{"compound": "Zr2NiSb", "space_group": "Amm2, orthorhombic", "method": "r2SCAN+rVV10", "unit cell volume [Å³]": 156.8, "number of atoms in the cell": 8, "volume per atom [Å³]": 19.60}
{"compound": "RaZrS3", "space_group": "Pnma, orthorhombic", "method": "r2SCAN+rVV10", "unit cell volume (20 atoms) [Å³]": 510.4}
{"compound": "Ni3GeBi", "space_group": "P-6m2, hexagonal", "method": "r2SCAN+rVV10", "unit cell volume [Å³]": 72.55, "number of atoms in the cell": 5}
{"compound": "Li3InO3", "space_group": "R-3c, rhombohedral", "method": "r2SCAN+rVV10", "unit cell volume (hexagonal axes) [Å³]": 461.6, "number of atoms in the cell": 42}